Computed values

Within PBE+U, AlCr3B6O15 (R3) is found to have a unit cell volume (hexagonal axes) of 821.2 Å³ and a number of formula units Z of 3. Ni3Co2Si10 (I4/mmm) was studied in PBEsol, where its unit cell volume (30 atoms) equals 380.6 Å³ and its volume per atom equals 12.69 Å³. W4Nb2C3N3 (P3m1) was studied in HSE06, where its unit cell volume (12 atoms) equals 125.4 Å³ and its volume per atom equals 10.45 Å³. Within PBEsol, ZnSnSbBi (R3m) is found to have a unit cell volume (hexagonal axes) of 389.6 Å³, a number of atoms in the cell of 12 and a volume per atom of 32.47 Å³.